First-principles data

r²SCAN predicts that hexagonal Nb3Mn3ZnSi2 [P-62m] has a ρ_calc of 6.98 g cm⁻³, an energy relative to competing phases of 45 meV atom⁻¹, a cohesive energy (E_coh) of 4.84 eV/atom and an electronic DOS g(E_F) of 0.37 per eV per atom.
r2SCAN+rVV10 predicts that tetragonal KIrSi [P4/nmm] has a ρ_calc of 6.23 g cm⁻³, an energy relative to competing phases of 4 meV atom⁻¹, a cohesive energy (E_coh) of 4.92 eV/atom and an electronic DOS g(E_F) of 0.13 per eV per atom.
r²SCAN predicts that orthorhombic HfZr3Ni4Au2 [Amm2] has a ρ_calc of 11.14 g cm⁻³, a mean distance to the closest neighbouring atom of 2.568 Å, a lattice parameter a of 3.310 Å, a lattice parameter b of 9.871 Å, a lattice parameter c of 9.863 Å and an average nearest-neighbor distance around Hf (CN = 6) of 2.638 Å.
r²SCAN predicts that melt-quenched amorphous Co8SiB (remark: a learned potential made the glass) has a volumetric mass density of 8.156 g cm⁻³, a mean number of nearest neighbours of 12.28, an average bond length d_avg of 2.451 Å and a formation energy of -0.010 eV/atom.